Calculated properties

U5C3S2 (space group R-3m) by r2SCAN meta-GGA (remark: the magnetic order is undecided) → total magnetic moment per atom 0.0 μ_B/atom
BAlN2 (space group R3m, rhombohedral) by DFT (PBEsol) → lowest zone-center optical phonon frequency (negative if imaginary) 300.7 cm^-1, isotropic average of the lattice thermal conductivity tensor at 300 K 31.98 W/m-K, in-plane (⊥ c) lattice thermal conductivity at 300 K 27.84 W/m-K, lattice contribution to the c-axis thermal conductivity at 300 K 40.26 W/m-K, lattice thermal conductivity (κxx + κyy + κzz)/3 at 300 K with one isotope per element 32.36 W/m-K
ThSe2 (space group P21/m) by HSE06 hybrid DFT → calculated band gap Eg 2.8 eV
Th5Ge3B (space group P6_3/mcm, hexagonal) by r2SCAN meta-GGA → E_f -0.6 eV/atom